{"compound": "Ca2Pt3ZnAl4", "space_group": "P-4m2", "method": "DFT (r2SCAN)", "states at Fermi level with spin-orbit coupling [per eV per atom]": 0.48, "cohesive energy with spin-orbit coupling [eV/atom]": 4.45}
{"compound": "RbNaZn2Sb2", "space_group": "P-3m1", "method": "r²SCAN+rVV10", "bulk modulus [GPa]": 30}